Computed values

Hf2Ti2CN2 in Imm2 by PBEsol -> volume of the conventional unit cell (Z = 2) 170.0 Å³
rock-salt MgS in Fm-3m by rev-vdW-DF2 -> volume of the conventional unit cell (8 atoms) 141.3 Å³, volume per atom 17.66 Å³
Cu6Sn in R-3m by r2SCAN -> volume of the conventional unit cell (hexagonal axes, Z = 3) 280.1 Å³
cubic Lu$_3$GaN in Pm-3m by vdW-DF2 -> volume of the conventional unit cell 103.7 Å³, number of atoms in the cell 5